Calculated properties

| Compound | Symmetry | Theory | Remark | Result |
|---|---|---|---|---|
| Zn<sub>4</sub>P<sub>6</sub>ON<sub>12</sub> | #217 | r2SCAN | signs depend on the cell's orientation | piezoelectric charge coefficient d14 0.9 pC/N |
| Ca<sub>3</sub>Lu<sub>4</sub>O<sub>9</sub> | #146 | r2SCAN | signs depend on the cell's orientation | piezoelectric charge coefficient d11 -1.6 pC/N; piezoelectric charge coefficient d14 1.0 pC/N; piezoelectric charge coefficient d15 9.7 pC/N; piezoelectric charge coefficient d22 0.6 pC/N; piezoelectric charge coefficient d31 1.1 pC/N; piezoelectric charge coefficient d33 -1.7 pC/N |
| Ba<sub>5</sub>Ga<sub>4</sub>Se<sub>10</sub> | #42 | r²SCAN+rVV10 and r²SCAN | signs depend on the cell's orientation | piezoelectric charge coefficient d15 -3.1 pC/N; piezoelectric charge coefficient d24 8.6 pC/N; piezoelectric charge coefficient d31 -2.9 pC/N; piezoelectric charge coefficient d32 -1.3 pC/N; piezoelectric charge coefficient d33 13.2 pC/N |
| MgCdTeSe | #160 | r²SCAN+rVV10 and r²SCAN | signs depend on the cell's orientation | piezoelectric charge coefficient d15 -0.2 pC/N; piezoelectric charge coefficient d22 3.9 pC/N; piezoelectric charge coefficient d31 2.4 pC/N; piezoelectric charge coefficient d33 -5.5 pC/N |
| BeSiAsP | #9 | r2SCAN | signs depend on the cell's orientation | piezoelectric charge coefficient d31 0.9 pC/N; piezoelectric charge coefficient d32 -0.9 pC/N; piezoelectric charge coefficient d33 0.0 pC/N; piezoelectric charge coefficient d35 -0.1 pC/N |
| BaSi<sub>2</sub>P<sub>2</sub> | #105 | r2SCAN | signs depend on the cell's orientation | piezoelectric charge coefficient d15 -1.1 pC/N; piezoelectric charge coefficient d31 0.0 pC/N; piezoelectric charge coefficient d33 -0.3 pC/N |
| SrCo(AsO<sub>4</sub>)(OH) | #19 | r²SCAN+U and HSE06 | signs depend on the cell's orientation | piezoelectric charge coefficient d14 -1.8 pC/N; piezoelectric charge coefficient d25 -0.2 pC/N; piezoelectric charge coefficient d36 -2.5 pC/N |
| ZnBeSe<sub>2</sub> | #122 | r2SCAN | signs depend on the cell's orientation | piezoelectric charge coefficient d14 -1.5 pC/N; piezoelectric charge coefficient d36 -2.1 pC/N |